Computed values

[r²SCAN with HSE06 band edges] wurtzite boron nitride, Si substituting for N, at the allowed chemical potentials that minimize its formation energy (remark: further charges may be stable): formation energy at the VBM for charge state 0 = 9.75 eV, formation energy at the VBM for charge state -1 = 12.72 eV
[r²SCAN+rVV10 with HSE06 band edges] Bi2S6O21 (P-1), Pb on Bi's site, site 2i at 0.09 0.09 0.27, in the growth that favours it most (remark: further charges may be stable): formation energy at the VBM for charge state -1 = 2.72 eV
[r²SCAN with HSE06 band edges] rhombohedral Al6 C3 N2 (R-3m, rhombohedral), interstitial H atom, at the allowed chemical potentials that minimize its formation energy (remark: further charges may be stable): formation energy at the VBM for charge state +1 = 0.40 eV, formation energy at the VBM for charge state -1 = 1.27 eV
[r²SCAN with HSE06 band edges] monoclinic Ca1 Mo1 O6 Sr2 (P21/c, monoclinic), Li substituting for Sr, at the allowed chemical potentials that minimize its formation energy: formation energy at the VBM for charge state +1 = 1.25 eV, formation energy at the VBM for charge state 0 = 2.09 eV, formation energy at the VBM for charge state -1 = 3.38 eV
[r²SCAN with HSE06 band edges] rhombohedral silver bismuth selenide (R-3m, rhombohedral), interstitial H atom, at the allowed chemical potentials that minimize its formation energy: formation energy at the VBM for charge state +1 = 1.10 eV, formation energy at the VBM for charge state 0 = 1.82 eV, formation energy at the VBM for charge state -1 = 2.58 eV
[r²SCAN with HSE06 band edges] orthorhombic Mg3 O4 Zn1 (Pmmm, orthorhombic), Li substituting for Zn, at the allowed chemical potentials that minimize its formation energy (remark: further charges may be stable): formation energy at the VBM for charge state 0 = 0.82 eV, formation energy at the VBM for charge state -1 = 1.61 eV
[r²SCAN with HSE06 band edges] ilmenite-type CuVO3 (R-3, rhombohedral), Si substituting for vanadium, at the allowed chemical potentials that minimize its formation energy: formation energy at the VBM for charge state 0 = 2.12 eV, formation energy at the VBM for charge state -1 = 2.22 eV
[r²SCAN with HSE06 band edges] orthorhombic Ba1 N2 O2 Si2 (Pbcn, orthorhombic), S substituting for N, at the allowed chemical potentials that minimize its formation energy: formation energy at the VBM for charge state 0 = 5.47 eV, formation energy at the VBM for charge state -1 = 10.17 eV
[r²SCAN with HSE06 band edges] alpha-sodium antimony disulfide, Na self-interstitial, at the allowed chemical potentials that minimize its formation energy (remark: further charges may be stable): formation energy at the VBM for charge state +1 = 0.46 eV
[r²SCAN with HSE06 band edges] tetragonal Cu1 In1 S4 Si1 (I-4, tetragonal), interstitial H atom, at the allowed chemical potentials that minimize its formation energy: formation energy at the VBM for charge state +1 = 0.13 eV, formation energy at the VBM for charge state -1 = 3.90 eV
[r²SCAN with HSE06 band edges] rhombohedral As1 Cd1 Ga1 S1 (R3m, rhombohedral), S on the As site, at the allowed chemical potentials that minimize its formation energy: formation energy at the VBM for charge state +1 = -0.47 eV, formation energy at the VBM for charge state 0 = 0.91 eV
[r²SCAN with HSE06 band edges] Ba2MgGe2O7 (P-421m), interstitial H, in the growth that favours it most: formation energy at the VBM for charge state +1 = -2.04 eV, formation energy at the VBM for charge state 0 = 2.56 eV, formation energy at the VBM for charge state -1 = 5.76 eV
[r²SCAN+rVV10 with HSE06 band edges] orthorhombic Ba2 Bi1 In1 Se5 (Cmc21, orthorhombic), vacancy on the Se sublattice, 4a site at x = 0, y = 0.5, z = 0.91, growth conditions giving the lowest defect formation energy (remark: further charges may be stable): formation energy at the VBM for charge state +2 = -0.36 eV, formation energy at the VBM for charge state +1 = 0.73 eV, formation energy at the VBM for charge state 0 = 1.31 eV
[r²SCAN with HSE06 band edges] hexagonal lithium peroxide (P63/mmc, hexagonal), vacancy on the O sublattice, in equilibrium with the competing phases the host would decompose into: formation energy at the VBM for charge state 0 = 0.66 eV
[r²SCAN+rVV10 with HSE06 band edges] 4H-gallium selenide, As substituting for Se, 2b site (1/3, 2/3, 0.61), under the growth conditions most favorable for the defect: formation energy at the VBM for charge state 0 = 1.32 eV, formation energy at the VBM for charge state -1 = 1.40 eV
[r²SCAN+rVV10 with HSE06 band edges] GeSeS (P21/c), interstitial Se, in the growth that favours it most: formation energy at the VBM for charge state +3 = 1.01 eV, formation energy at the VBM for charge state +2 = 0.39 eV, formation energy at the VBM for charge state +1 = 0.36 eV, formation energy at the VBM for charge state 0 = 0.85 eV, formation energy at the VBM for charge state -1 = 4.05 eV, formation energy at the VBM for charge state -2 = 6.29 eV
[r²SCAN with HSE06 band edges] orthorhombic N2 O3 Zr3 (Cmcm, orthorhombic), O self-interstitial, at the allowed chemical potentials that minimize its formation energy: formation energy at the VBM for charge state -2 = 7.22 eV
[r²SCAN+rVV10 with HSE06 band edges] cubic Cd7 Te8 Zn1 (F-43m, cubic), Al substituting for Zn, at the allowed chemical potentials that minimize its formation energy (remark: further charges may be stable): formation energy at the VBM for charge state +1 = -0.90 eV, formation energy at the VBM for charge state 0 = 0.69 eV
[r²SCAN with HSE06 band edges] BaCu6Ge2S8 (Pbcm), V on Cu's site, site 8e at 0.05 0.0 0.63, in the growth that favours it most (remark: further charges may be stable): formation energy at the VBM for charge state -4 = 11.12 eV
[r²SCAN+rVV10 with HSE06 band edges] orthorhombic Cd1 Se4 Zn3 (Amm2, orthorhombic), vacancy on the Cd sublattice, at the allowed chemical potentials that minimize its formation energy: formation energy at the VBM for charge state +2 = 1.73 eV, formation energy at the VBM for charge state -1 = 2.12 eV, formation energy at the VBM for charge state -2 = 3.08 eV
[r²SCAN with HSE06 band edges] cubic Ba2 O6 Pt1 Zr1 (Fm-3m, cubic), Zr on the Pt site, at the allowed chemical potentials that minimize its formation energy: formation energy at the VBM for charge state 0 = -0.09 eV
[r²SCAN with HSE06 band edges] triclinic calcium metagermanate (P-1, triclinic), Ge on the Ca site, Wyckoff position 2i (0.07, 0.43, 0.17), at the chemical potential limit that most favours the defect (remark: further charges may be stable): formation energy at the VBM for charge state +2 = -4.95 eV, formation energy at the VBM for charge state +1 = -1.15 eV, formation energy at the VBM for charge state 0 = 1.67 eV
[r²SCAN+rVV10 with HSE06 band edges] orthorhombic Ag3 Nb1 S2 Se2 (Cmm2, orthorhombic), S on the Se site, at the allowed chemical potentials that minimize its formation energy: formation energy at the VBM for charge state 0 = 0.04 eV
[r²SCAN with HSE06 band edges] AgGaGeS4 (I-4), Ge vacancy, in the growth that favours it most: formation energy at the VBM for charge state +2 = 0.75 eV, formation energy at the VBM for charge state +1 = 1.52 eV, formation energy at the VBM for charge state 0 = 2.10 eV, formation energy at the VBM for charge state -1 = 4.33 eV, formation energy at the VBM for charge state -3 = 7.98 eV, formation energy at the VBM for charge state -4 = 10.60 eV
[r²SCAN with HSE06 band edges] orthorhombic Ge1 Mg2 N4 Sn1 (Pmn21, orthorhombic), Sb substituting for Sn, in equilibrium with the competing phases the host would decompose into (remark: further charges may be stable): formation energy at the VBM for charge state +1 = -1.08 eV, formation energy at the VBM for charge state -1 = 4.84 eV
[r²SCAN with HSE06 band edges] tetragonal Ge1 O5 Sr3 (P4/ncc, tetragonal), vacancy on the Ge sublattice, at the allowed chemical potentials that minimize its formation energy: formation energy at the VBM for charge state -4 = 12.45 eV
[r²SCAN with HSE06 band edges] M-LiTa3O8, vacancy on the O sublattice, 8f position, fractional coordinates 0.15, 0.05, 0.06, synthesis conditions most favouring the defect (remark: further charges may be stable): formation energy at the VBM for charge state +2 = -5.83 eV, formation energy at the VBM for charge state +1 = -2.08 eV, formation energy at the VBM for charge state 0 = 1.87 eV
[r²SCAN with HSE06 band edges] perovskite calcium zirconium sulfide, vacancy on the Zr sublattice, at the allowed chemical potentials that minimize its formation energy: formation energy at the VBM for charge state +4 = 0.85 eV, formation energy at the VBM for charge state +3 = 1.45 eV, formation energy at the VBM for charge state +2 = 1.62 eV, formation energy at the VBM for charge state +1 = 2.49 eV, formation energy at the VBM for charge state 0 = 2.80 eV, formation energy at the VBM for charge state -1 = 4.49 eV
[r²SCAN+rVV10 with HSE06 band edges] orthorhombic Ba1 P4 Te2 (Pnma, orthorhombic), vacancy on the Te sublattice, Wyckoff position 4c at (0.44, 0.25, 0.44), growth conditions giving the defect its lowest formation energy: formation energy at the VBM for charge state +1 = 0.52 eV, formation energy at the VBM for charge state 0 = 0.71 eV, formation energy at the VBM for charge state -1 = 2.17 eV, formation energy at the VBM for charge state -2 = 3.41 eV, formation energy at the VBM for charge state -3 = 5.57 eV, formation energy at the VBM for charge state -4 = 7.05 eV
[r²SCAN with HSE06 band edges] orthorhombic calcium silicon nitride (Pbca, orthorhombic), Si on the N site, Wyckoff position 8c at (0.15, 0.72, 0.04), growth conditions giving the defect its lowest formation energy (remark: further charges may be stable): formation energy at the VBM for charge state +2 = 1.19 eV, formation energy at the VBM for charge state +1 = 2.59 eV, formation energy at the VBM for charge state 0 = 4.26 eV, formation energy at the VBM for charge state -1 = 6.67 eV
[r²SCAN with HSE06 band edges] scheelite-type SrZnF4, S substituting for F, at the allowed chemical potentials that minimize its formation energy (remark: further charges may be stable): formation energy at the VBM for charge state +3 = -6.29 eV, formation energy at the VBM for charge state +2 = -3.19 eV, formation energy at the VBM for charge state +1 = -0.68 eV, formation energy at the VBM for charge state 0 = 2.52 eV, formation energy at the VBM for charge state -1 = 6.25 eV
[r²SCAN with HSE06 band edges] orthorhombic B2 Ca3 N4 (Pnnm, orthorhombic), vacancy on the Ca sublattice, 2a site at x = 0, y = 0, z = 0, growth conditions giving the lowest defect formation energy (remark: further charges may be stable): formation energy at the VBM for charge state -1 = 5.42 eV, formation energy at the VBM for charge state -2 = 6.15 eV